Calculated properties

Calculations on Nb2 S2 Se4 Ta1 (No. 8) with r²SCAN+rVV10 yield a states at the Fermi level of 0.19 per eV per atom.

With r²SCAN, we obtain for Nd10Au3As8O10 (I4/m) a states at the Fermi level of 0.053 per eV per atom.

With r²SCAN, we obtain for Ga5 Sr5 Zn2 (No. 12) a states at the Fermi level of 0.62 per eV per atom.

Calculations on La3Ru2Cu (P4/mmm) with r²SCAN yield a states at the Fermi level of 0.40 per eV per atom.

With r²SCAN, we obtain for Ba2Pd4CuGe3 (P-4m2) a states at the Fermi level of 0.49 per eV per atom.

Calculations on MnFeAlSi (Pmmm) with r²SCAN yield a states at the Fermi level of 0.32 per eV per atom.

With r²SCAN, we obtain for SrMgAuSn2 (I-4m2) a states at the Fermi level of 0.22 per eV per atom.

Calculations on KAg2IrBr8 (P-1) with r²SCAN+rVV10 yield a states at the Fermi level of 0.45 per eV per atom.

With r²SCAN, we obtain for Ce1 Cu2 Ge2 La1 (No. 164) a states at the Fermi level of 0.23 per eV per atom.

With r²SCAN, we obtain for Ga1 Sc1 Zr2 (No. 123) a states at the Fermi level of 0.97 per eV per atom.

Calculations on In2 La1 Mg2 (No. 139) with r²SCAN yield a states at the Fermi level of 0.31 per eV per atom.

With r²SCAN, we obtain for Au2 Rb6 S1 (No. 58) a states at the Fermi level of 0.28 per eV per atom.